Calculated properties

crystal; symmetry; method; ρ(T = 600 K) calculated within DMFT [micro-ohm cm]; paramagnetic-state thermoelectric power at 600 K from dynamical mean-field theory [μV/K]
Mn5Fe; Cmmm, No. 65; r²SCAN+DMFT at 600 K with a fixed double counting, paramagnetic, with an assumed rate for phonons; 103; -1